DFT results

## monoclinic CrH$_2$P$_3$O$_{10}$ [No. 14]
r²SCAN+U results
volume per atom: 11.4 Å3/atom